{"compound": "Rh3In2S2 shandite", "method": "r2SCAN meta-GGA", "excess of the states just below the Fermi level over those just above [%]": 22.5, "density of states on the side that has fewer [per eV per atom]": 0.33}